Simulation summary

We ran PBE force theorem on Li₄Mn₂AgAs₃ (space group #44) (transition: Curie) and found that its Curie-Weiss temperature by the force theorem is -2462 K and its magnon bandwidth by the force theorem is 135 meV.